1. Ti₃Pt₄Bi₂Sb₂ in I-42m: HSE06 computed least direct gap 1.60 eV, computed band gap with spin-orbit coupling 0.91 eV, computed least direct gap with spin-orbit coupling 1.50 eV
2. Cr₅BSi₃ in P6₃/mcm, Ge_Si defect, 1-in-12 replacement: MACE-MPA-0 (machine-learned potential) substitution energy 0.9 eV
3. K2Ce(PO4)2 in P21/c: r2SCAN shifted to the HSE06 gap onset of direct absorption at 1 per μm 3.13 eV, computed onset above band gap 0.01 eV, onset of direct absorption at 10 per μm 3.20 eV, direct absorption at 589 nm 0.00 per μm, efficiency of an ideal solar cell 0.5 μm thick by direct absorption 3.2 %
4. BeB₁₂C₂ in R-3m, (0001) face, 3 B termination above C: r²SCAN work function 5.0 eV
5. ScHf₃Ge₄ in Pm: r²SCAN electrons per atom (filled shells, Sc 3d) 2.0, band centre from the Fermi level (filled shells, Sc 3d) -2.05 eV, electrons per atom (filled shells, Hf 5d) 3.2, band centre from the Fermi level (filled shells, Hf 5d) -2.54 eV, electrons per atom (filled shells, Ge 4s) 1.3, band centre from the Fermi level (filled shells, Ge 4s) -9.43 eV
6. RuIr₂Co₂ in R-3m, (0001) face, 10.5 Å thin film: r2SCAN+rVV10 net moment 1.3 μB per atom
7. Ni₄CuSi in C2/m: r²SCAN elastic constant (C11) 310 GPa, elastic constant (C12) 138 GPa, elastic constant (C13) 171 GPa, elastic constant (C22) 328 GPa, elastic constant (C23) 179 GPa, elastic constant (C33) 304 GPa
8. Zr₃NiIr₂Zn₂In in Amm2: r²SCAN mean Bader basin volume (Zr) 13.7 Å³, mean Bader basin volume (Ni) 15.7 Å³, mean Bader basin volume (Ir) 24.2 Å³, mean Bader basin volume (Zn) 15.0 Å³, mean Bader basin volume (In) 19.4 Å³
9. YbBr₂ in Pnnm: r2SCAN shifted to the HSE06 gap with spin–orbit coupling computed onset above band gap 0.03 eV, onset of direct absorption at 10 per μm 3.14 eV, direct absorption at 589 nm 0.00 per μm, efficiency of an ideal solar cell 0.5 μm thick by direct absorption 9.5 %
10. Mg₂PdO₄ in Imma, electron transport: HSE06 with spin–orbit coupling Seebeck coefficient at 300 K (doping 1e+18 per cm³) -574 μV/K, Seebeck coefficient at 300 K (doping 1e+19 per cm³) -378 μV/K, Seebeck coefficient at 300 K (doping 1e+20 per cm³) -195 μV/K, Seebeck coefficient at 300 K (doping 1e+21 per cm³) -65 μV/K
11. BaSrCa₂As₂O in I4mm: r²SCAN (remark: doubtful: two programs disagree under PBEsol; without LO-TO splitting) top optical phonon 347 cm⁻¹
12. TiCu₅ in Cmmm: EAM (force field) (remark: doubtful: it relaxed to a cell whose proportions differ from the given one's by over 8%) elastic Debye temperature 251.9 K
13. HgSe in P3₂21: SCAN0 computed smallest direct gap 2.950 eV [measured: HgSe (F-43m): band gap 0.0 eV (zero-gap material)]
14. BaNi₂As₂ in C2/c: r²SCAN mean Bader charge (Ba) 1.30 e, mean Bader charge (Ni) -0.03 e, mean Bader charge (As) -0.62 e
15. RbInNpCl₆ in P4₂nm: r2SCAN+rVV10 energy of formation -2.0 eV per atom
16. Be₂FeF₆ in C2/c: r2SCAN+U magnetisation 0.45 T
17. Nb3Ti2Mo in Amm2, on the lattice of Nb3W2Mo: r²SCAN density of states within about 0.2 eV of the Fermi level 1.510 states/eV per atom, Drude plasma energy (mean over directions) 5.276 eV, resistivity times mean free path, ρλ (mean over directions) 6.326 10⁻¹⁶ Ω m²
18. CuAs2O4 in P42/mbc, at 300 K: r²SCAN median free path (heat carriers) 3.5 nm, median speed (heat carriers) 2.3 km/s, median lifetime (heat carriers) 1.3 ps
19. Y2NiPt in Pmc21: r²SCAN reflectance (450 nm) 51 %, reflectance (550 nm) 55 %, reflectance (633 nm) 54 %, reflectance (650 nm) 54 %
20. Te₂SO₇ in Pmn2₁, positive charge carriers (holes): HSE06 with spin–orbit coupling highest power factor over relaxation time (300 K) 7.8 ×10¹⁰ W/(m K² s), highest power factor over relaxation time (600 K) 18 ×10¹⁰ W/(m K² s), highest power factor over relaxation time (900 K) 25 ×10¹⁰ W/(m K² s)
21. BiP₅ in P2₁/m: r²SCAN field gradient Vzz (Bi) -9.83 ×10²¹ V/m², field gradient's asymmetry (Bi) 0.07, quadrupole coupling size (Bi) 100 MHz, highest NQR line (Bi) 16.7 MHz
22. Rb₂NpCl₆ in Fm-3m: r2SCAN+rVV10 shifted to the HSE06 gap refractive index at long wavelengths 1.71, electronic permittivity 2.92, refractive index at 589 nm 1.74, Abbe number 38, onset of direct absorption at 1 per μm 3.79 eV, computed onset above band gap 0.20 eV
23. ScHfAg in Cmcm: r²SCAN mean Bader charge (Sc) 1.41 e, mean Bader charge (Hf) -0.12 e, mean Bader charge (Ag) -1.29 e
24. Ca2Mg3Zn in P63/mmc, neutral N interstitial, 36-atom cell, from the pure elements: r²SCAN defect formation energy -1.1 eV